Within r²SCAN, harmonic, GaAsO$_{4}$ (Pna2$_{1}$) is found to have a band-edge frequency ratio f$_{upper}$/f$_{lower}$ of the first phononic bandgap calculated with r2SCAN (1 if no gap exists) of 1.03, a r2SCAN ZPE of 77.8 meV per atom and a harmonic vibrational entropy at 298 K from r2SCAN of 122.4 J/(mol K).